Simulation summary

Task: estimate the PET-MAD-S 1.6 (machine-learned potential) result for Sc3B2N5 in I-4m2, No. 119.
Answer: volume of the unit cell (Z = 2) 209.8 Å³

Q: What does r2SCAN+rVV10 give for NH4CdCl3-type RbSnI3?
A: The volume of the unit cell (Z = 4) is 860.0 Å³.

Task: estimate the PBEsol result for IrFe in R-3m.
Answer: volume of the unit cell (hexagonal axes, Z = 3) 76.77 Å³

Q: What does HSE06 give for Zr2Ge in I4/mcm, No. 140?
A: The volume of the unit cell is 238.8 Å³ and the number of formula units Z is 4.

Q: What does r2SCAN+rVV10 give for TlBiO2(NO3)2 in P222_1, No. 17?
A: The volume of the unit cell is 283.9 Å³ and the number of atoms in the cell is 24.

Task: estimate the r2SCAN result for BaSr2S3 in Immm, No. 71.
Answer: volume of the unit cell (Z = 2) 353.7 Å³

Q: What does PET-OMat-S (machine-learned potential) give for SrNbP2O8 in C2/m?
A: The volume of the unit cell (24 atoms) is 342.8 Å³.

Task: estimate the PBEsol result for Cu4Zr2Te5S in Cm, No. 8.
Answer: volume of the unit cell 559.5 Å³ and number of atoms in the cell 24

Q: What does AM05 give for PtPdGa2 in P4/mmm, No. 123?
A: The volume of the unit cell (Z = 1) is 57.96 Å³.

Q: What does PBEsol give for Co2AlS4 in Fd-3m, No. 227?
A: The volume of the unit cell is 852.9 Å³ and the number of formula units Z is 8.

Q: What does r2SCAN+rVV10 give for Mo3SeS3Te2 in Cm, No. 8?
A: The volume of the unit cell (Z = 2) is 372.6 Å³.

Q: What does AM05 give for ScZr3 in P4/mmm, No. 123?
A: The volume of the unit cell is 90.27 Å³ and the number of formula units Z is 1.

Q: What does r2SCAN give for Fe2CoNi9 in P4/mmm?
A: The volume of the unit cell (12 atoms) is 129.6 Å³.

Q: What does PBE give for G-phase Mg6Ni16Si7?
A: The volume of the unit cell is 1438 Å³, the number of formula units Z is 4 and the volume per atom is 12.40 Å³.

Task: estimate the PET-OMAD-S (machine-learned potential) result for SiGe4 in R-3m.
Answer: volume of the unit cell (hexagonal axes) 665.0 Å³ and number of atoms in the cell 30

Q: What does PBEsol give for Na2MgZnAs2 in P-4m2, No. 115?
A: The volume of the unit cell is 129.1 Å³ and the number of formula units Z is 1.

Q: What does r2SCAN+rVV10 give for C16H14N2O3 in P-1, No. 2?
A: The volume of the unit cell (70 atoms) is 650.3 Å³.

Task: estimate the EAM (force field) result for Co2PdPt5 in I4/mmm, No. 139.
Answer: volume of the unit cell 222.6 Å³ and number of formula units Z 2

Q: What does PBEsol give for TaAl2Cu in P4/mmm, No. 123?
A: The volume of the unit cell is 58.20 Å³ and the number of formula units Z is 1.

Task: estimate the r2SCAN result for FeNi11Al4 in I4/mmm, No. 139.
Answer: volume of the unit cell 354.9 Å³ and number of atoms in the cell 32

Task: estimate the HSE06 result for RbAlS2 in P4_2/m, No. 84.
Answer: volume of the unit cell 313.2 Å³ and number of atoms in the cell 8

Q: What does SOGGA give for Sr2MgSb2 in Cmc21?
A: The volume of the unit cell is 655.0 Å³, the number of atoms in the cell is 20 and the volume per atom is 32.75 Å³.

Task: estimate the PBEsol result for ScCoP in Pnma, No. 62.
Answer: volume of the unit cell (Z = 4) 158.6 Å³ and volume per atom 13.22 Å³

Task: estimate the PBEsol result for CsGdTe4 in P4/nbm, No. 125.
Answer: volume of the unit cell (12 atoms) 432.8 Å³